Simulation summary

Lu1 Pd1 Rh1 Sn1 in #216 / r2SCAN meta-GGA / magnetic moment per formula unit: 0.00 μB